According to an optimally tuned hybrid (PBE-based, with a spin-orbit correction), Hf2SnO6 [Pbcn] has a calculated E_g^dir − E_g (optimally tuned hybrid) of 0.00 eV.
At the r2SCAN meta-GGA level, BaMg2TeO6 [P-31c] shows a calculated density of 4.57 g cm⁻³, an energy above the lowest-energy combination of other phases of 21 meV/atom and an atomisation energy per atom of 4.84 eV atom⁻¹.